Task: estimate the DFT (r2SCAN) result for tetragonal WRh₂Pt₆ in P4₂/mnm (remark: metallic, and in good metals electrons carry most of the heat).
Answer: Pugh ratio (K/G) 2.52, longitudinal sound velocity 4.73 km/s, shear wave velocity 2.41 km/s, mean sound speed 2.70 km/s, Debye temperature TD 326 K and minimum lattice thermal conductivity 0.88 W/mK

Q: What does DFT (r2SCAN) give for orthorhombic Zr₆MnFe₅ in Immm (remark: metallic, and in good metals electrons carry most of the heat)?
A: The Pugh ratio (K/G) is 2.46, the longitudinal sound velocity is 4.68 km/s, the shear wave velocity is 2.40 km/s, the mean sound speed is 2.69 km/s, the Debye temperature TD is 311 K and the minimum lattice thermal conductivity is 0.80 W/mK.

Task: estimate the DFT (r2SCAN) result for cubic Rb₂Sr₂(CO₃)₃ in I2₁3.
Answer: Pugh ratio (K/G) 2.27, longitudinal sound velocity 4.47 km/s, shear wave velocity 2.36 km/s, mean sound speed 2.64 km/s, Debye temperature TD 319 K and minimum lattice thermal conductivity 0.85 W/mK

Q: What does r2SCAN+rVV10 give for hexagonal Y₂PTe in P6₃/mmc (remark: metallic, and in good metals electrons carry most of the heat)?
A: The Pugh ratio (K/G) is 1.51, the longitudinal sound velocity is 5.27 km/s, the shear wave velocity is 3.12 km/s, the mean sound speed is 3.46 km/s, the Debye temperature TD is 349 K and the minimum lattice thermal conductivity is 0.74 W/mK.

Q: What does DFT (r2SCAN) give for cubic NiPd₅Se₈ in F-43m (remark: metallic, and in good metals electrons carry most of the heat)?
A: The Pugh ratio (K/G) is 4.60, the longitudinal sound velocity is 4.21 km/s, the shear wave velocity is 1.73 km/s, the mean sound speed is 1.95 km/s, the Debye temperature TD is 213 K and the minimum lattice thermal conductivity is 0.57 W/mK.

Task: estimate the DFT (r2SCAN) result for cubic Nb₆VSn in Pm-3 (remark: metallic, and in good metals electrons carry most of the heat).
Answer: Pugh ratio (K/G) 2.10, longitudinal sound velocity 5.77 km/s, shear wave velocity 3.11 km/s, mean sound speed 3.47 km/s, Debye temperature TD 395 K and minimum lattice thermal conductivity 0.97 W/mK

Q: What does DFT (r2SCAN) give for cubic BaCa₃Ir in Pm-3m (remark: metallic, and in good metals electrons carry most of the heat)?
A: The Pugh ratio (K/G) is 1.88, the longitudinal sound velocity is 3.59 km/s, the shear wave velocity is 2.00 km/s, the mean sound speed is 2.23 km/s, the Debye temperature TD is 200 K and the minimum lattice thermal conductivity is 0.38 W/mK.

Q: What does DFT (r2SCAN) give for HoP5 in P21/m?
A: The Pugh ratio (K/G) is 1.50, the longitudinal sound velocity is 5.57 km/s, the shear wave velocity is 3.31 km/s, the mean sound speed is 3.66 km/s, the Debye temperature TD is 401 K and the minimum lattice thermal conductivity is 0.91 W/mK.

Task: estimate the r2SCAN+U result for monoclinic cesium iron pyrophosphate (CsFeP₂O₇) in P2₁/c.
Answer: Pugh ratio (K/G) 1.53, longitudinal sound velocity 5.51 km/s, shear wave velocity 3.26 km/s, mean sound speed 3.61 km/s, Debye temperature TD 443 K and minimum lattice thermal conductivity 1.1 W/mK

Q: What does DFT (r2SCAN) give for hexagonal Ba₅Ga₂Al₃Ge in P-6m2 (remark: metallic, and in good metals electrons carry most of the heat)?
A: The Pugh ratio (K/G) is 1.58, the longitudinal sound velocity is 3.63 km/s, the shear wave velocity is 2.13 km/s, the mean sound speed is 2.36 km/s, the Debye temperature TD is 225 K and the minimum lattice thermal conductivity is 0.45 W/mK.

Task: estimate the DFT (r2SCAN) result for tetragonal Sc₄TiPt₅ in P4/mmm (remark: metallic, and in good metals electrons carry most of the heat).
Answer: Pugh ratio (K/G) 3.94, longitudinal sound velocity 4.23 km/s, shear wave velocity 1.84 km/s, mean sound speed 2.08 km/s, Debye temperature TD 239 K and minimum lattice thermal conductivity 0.66 W/mK

Task: estimate the DFT (r2SCAN) result for tetragonal TiNi₁₂Ge₃ in P4/mmm (remark: metallic, and in good metals electrons carry most of the heat).
Answer: Pugh ratio (K/G) 2.26, longitudinal sound velocity 6.14 km/s, shear wave velocity 3.24 km/s, mean sound speed 3.62 km/s, Debye temperature TD 483 K and minimum lattice thermal conductivity 1.4 W/mK

As measured, XeF4 (P21/c) has a Debye temperature of 122 K (solid, stated as somewhat uncertain).
Q: What does r2SCAN+rVV10 give for monoclinic xenon tetrafluoride (XeF₄) in P2₁/c?
A: The Pugh ratio (K/G) is 2.12, the longitudinal sound velocity is 2.58 km/s, the shear wave velocity is 1.39 km/s, the mean sound speed is 1.55 km/s, the Debye temperature TD is 185 K and the minimum lattice thermal conductivity is 0.48 W/mK.

Q: What does DFT (r2SCAN) give for tetragonal MgCo₂Al₃ in P4/mmm (remark: metallic, and in good metals electrons carry most of the heat)?
A: The Pugh ratio (K/G) is 1.74, the longitudinal sound velocity is 6.49 km/s, the shear wave velocity is 3.70 km/s, the mean sound speed is 4.11 km/s, the Debye temperature TD is 511 K and the minimum lattice thermal conductivity is 1.3 W/mK.

Q: What does DFT (r2SCAN) give for Fe6CoAl in P4/mmm (remark: metallic, and in good metals electrons carry most of the heat)?
A: The Pugh ratio (K/G) is 1.93, the longitudinal sound velocity is 6.32 km/s, the shear wave velocity is 3.50 km/s, the mean sound speed is 3.90 km/s, the Debye temperature TD is 509 K and the minimum lattice thermal conductivity is 1.4 W/mK.

Task: estimate the DFT (r2SCAN) result for orthorhombic Mg₆PtAg₅ in Cmmm (remark: metallic, and in good metals electrons carry most of the heat).
Answer: Pugh ratio (K/G) 2.38, longitudinal sound velocity 4.17 km/s, shear wave velocity 2.17 km/s, mean sound speed 2.42 km/s, Debye temperature TD 278 K and minimum lattice thermal conductivity 0.70 W/mK